Calculated properties

crystal & space group & functional & calculated smallest valence-to-conduction band separation at the same k-point [eV] \\
\hline
orthorhombic Ba2VO3F & Pmmn & HSE06 hybrid DFT & 2.77 \\
triclinic TlMoH2Br8 & P-1 & HSE06 hybrid DFT & 1.07 \\
rhombohedral Sc4As2S3 & R-3m & r²SCAN+rVV10 & 1.23 \\
trigonal NaLiPuCl6 & P-31c & HSE06 hybrid DFT & 2.78 \\